| Compound | Symmetry | Functional | Band centre from the Fermi level (filled shells, Se 4p) [eV] |
|---|---|---|---|
| Ba5La3Se8 | R-3m | r2SCAN+rVV10 | -3.90 |